Simulation summary

GGA-PBEsol run on cubic IrPd3 (space group Pm-3m) finished: mixing energy relative to Pd and Ir in the Fm-3m structure = 129.7 meV per atom, Poisson's ratio (Voigt–Reuss–Hill average) = 0.327, longitudinal sound velocity vl (polycrystalline) = 5.066 km s⁻¹, polycrystalline shear wave velocity = 2.567 km s⁻¹, elastic-constant Debye temperature TD = 352.6 K